We ran rSCAN on LiPbNO (R3m) (remark: doubtful: it includes the strain energy of another functional's geometry) and found that its ΔHf is -0.49 eV/atom.
When NbMnB (Pmma) is calculated with r²SCAN, the volume per atom is 11.5 Å^3/atom.
When the S–Ga complex (S_C–Ga_Si) in 4H-silicon carbide (P63mc) is calculated with r²SCAN, the binding energy ((Ga_Si–S_C)[+1] from Ga_Si[-1] + S_C[+2], energy cost of separating the pair) is 1.35 eV and the binding energy ((Ga_Si–S_C)[0] from Ga_Si[-1] + S_C[+1], energy cost of separating the pair) is 0.97 eV.
We ran HSE06+SOC on free carriers (electrons) in CdInSbSe (R3m) and found that its maximum PF/τ at 300 K is 0.85 ×10¹⁰ W/(m K² s), its maximum PF/τ at 600 K is 2.6 ×10¹⁰ W/(m K² s) and its maximum PF/τ at 900 K is 5.3 ×10¹⁰ W/(m K² s).
We ran r²SCAN+rVV10 shifted to the HSE06 gap on AlSBr (C2/m) and found that its n∞ is 1.96, its optical permittivity ε_opt is 3.83, its n at 589 nm is 2.00, its birefringence in the long-wavelength limit is 0.101, its optical birefringence at 589 nm is 0.108 and its Abbe coefficient is 30.
We ran DD-RSH-CAM on KCaBiI6 (P312) ((0001) plane strained biaxially by +1.6%, remaining dimensions unchanged) and found that its computed band-gap energy is 4.58 eV.
When K4Pa3SnO12 (Im-3m) is calculated with r²SCAN, the EFG tensor eigenvalue Vzz for K is -1.03 ×10²¹ V/m², the EFG asymmetry parameter η at the K site is 0.00, the magnitude of e²qQ/h at the K site is 1.50 MHz, the position of the highest-frequency peak in the potassium NQR spectrum is 0.748 MHz and the EFG tensor eigenvalue Vzz for Sn is 0.00 ×10²¹ V/m².
We ran r²SCAN on IrPS (Pmn21) and found that its bulk modulus B is 195 GPa.